Computed values

Sc₆Ga₂N (No. 225) was studied in r2SCAN, where its shear modulus equals 48 GPa and its Young's modulus equals 120 GPa.

Within r2SCAN, Cr₃Ru₁₃Si₁₆ (No. 146) is found to have a shear modulus of 117 GPa and a Young's modulus of 296 GPa.

SrCa₂Pd₆PtB₂ (No. 166) was studied in r2SCAN, where its shear modulus equals 49.1 GPa, its Young's modulus equals 129 GPa, its Poisson ratio equals 0.31, its density equals 8.40 g/cm³, its hydrostatic bulk modulus equals 116 GPa and its universal anisotropy index equals 0.58.

eta-Ti₃N₂ was studied in r2SCAN, where its shear modulus equals 135 GPa, its Young's modulus equals 336 GPa, its Poisson ratio equals 0.24, its density equals 5.11 g/cm³, its hydrostatic bulk modulus equals 219 GPa and its universal anisotropy index equals 0.59.

SnB₂O₃F₂ (No. 157) was studied in r2SCAN, where its shear modulus equals 51.6 GPa, its Young's modulus equals 122 GPa, its Poisson ratio equals 0.18, its density equals 4.46 g/cm³, its hydrostatic bulk modulus equals 46.8 GPa and its universal anisotropy index equals 2.8.

Sc2GeSe (P63/mmc) was studied in r2SCAN, where its shear modulus equals 49 GPa and its Young's modulus equals 123 GPa.

KVO₂(SO₄)·H₂O (No. 19) was studied in r2SCAN, where its shear modulus equals 18.8 GPa, its Young's modulus equals 47.2 GPa, its Poisson ratio equals 0.26, its density equals 2.73 g/cm³, its hydrostatic bulk modulus equals 31.7 GPa and its universal anisotropy index equals 0.48.

Within r2SCAN+U, BaCe₂O₄ (No. 62) is found to have a shear modulus of 45.6 GPa, a Young's modulus of 118 GPa, a Poisson ratio of 0.30, a density of 6.54 g/cm³, a hydrostatic bulk modulus of 93.6 GPa and a universal anisotropy index of 0.20.

Within r2SCAN, La₂NiP₂ (No. 194) is found to have a shear modulus of 47.8 GPa, a Young's modulus of 123 GPa, a Poisson ratio of 0.29, a density of 5.89 g/cm³, a hydrostatic bulk modulus of 96.1 GPa and a universal anisotropy index of 0.17.

Mg₂GeSiN₄ (No. 31) was studied in r2SCAN+rVV10, where its shear modulus equals 92 GPa and its Young's modulus equals 234 GPa.

Within r2SCAN, Sc₇Au₂Te₂ (No. 44) is found to have a shear modulus of 39.5 GPa, a Young's modulus of 102 GPa, a Poisson ratio of 0.29, a density of 6.31 g/cm³, a hydrostatic bulk modulus of 79.0 GPa and a universal anisotropy index of 0.36.

ordered HgSe₀.₇₅S₀.₂₅ (No. 154) was studied in r2SCAN+rVV10, where its shear modulus equals 14 GPa and its Young's modulus equals 35 GPa.